Computed values

r2SCAN shifted to the HSE06 gap run on Ag2BeSiSe4 (I-4, no. 82) finished: calculated optical absorption onset relative to E_g = 0.21 eV, photon energy hν at the 10 per micron onset of direct absorption = 3.41 eV, direct optical absorption coefficient α at λ = 589 nm = 0.00 per μm, photovoltaic efficiency limit of a 0.5 μm film from direct optical transitions = 10.2 %
DFT-r2SCAN run on (111) TiCrMnC surface (P4/nmm, no. 129) finished: work function Φ = 4.16 eV
r2SCAN+SOC run on SrAg2GeSeS3 (P1), electrons (remark: The undoped crystal's own electrons and holes change the coefficient by 10 μV/K or more up to 10¹⁸ per cm³ at 900 K, and the second set's often at heavier doping and lower temperature too. Those values hang on the gap, and on giving electrons and holes the same relaxation time. r2SCAN usually makes a gap too narrow. HSE06 gives these bands a gap of 1.25 eV) finished: maximum power factor divided by relaxation time at 300 K with a Seebeck coefficient magnitude of at least 100 μV/K = 3.1 ×10¹⁰ W/(m K² s), maximum power factor divided by relaxation time at 600 K with a Seebeck coefficient magnitude of at least 100 μV/K = 13 ×10¹⁰ W/(m K² s), maximum power factor divided by relaxation time at 900 K with a Seebeck coefficient magnitude of at least 100 μV/K = 28 ×10¹⁰ W/(m K² s)
DFT-HSE06 run on Mg3BeB16 (Pm, no. 6) finished: calculated electronic band gap = 0.38 eV